First-principles data

amorphous Ta64Y31Ti5 oxide by r2SCAN+rVV10 (remark: a learned potential made the glass) → electronic dielectric constant 4.15, static dielectric constant 17.8
non-crystalline Sr/Al-doped SiO2 (8 cation % Sr and 6 cation % Al) by r2SCAN+rVV10 (remark: a learned potential made the glass; the cells have voids) → electronic dielectric constant 2.30, static dielectric constant 5.28
non-crystalline SiN1.222 (ρ = 3.016 g/cm³) by r2SCAN+rVV10 (remark: a learned potential made the glass) → electronic dielectric constant 5.01, static dielectric constant 9.96
amorphous Hf54Sc46 oxide by r2SCAN+rVV10 (remark: a learned potential made the glass) → electronic dielectric constant 4.37, static dielectric constant 21.3
non-crystalline Zr-Hf-La-Si-O (cation ratio Zr:Hf:La:Si = 56:23:13:8) by r2SCAN+rVV10 (remark: a learned potential made the glass) → electronic dielectric constant 4.31, static dielectric constant 22.4
amorphous Al0.38Si0.28Sr0.2Hf0.14O1.131N0.319 by r2SCAN+rVV10 (remark: a learned potential made the glass) → electronic dielectric constant 3.20, static dielectric constant 10.4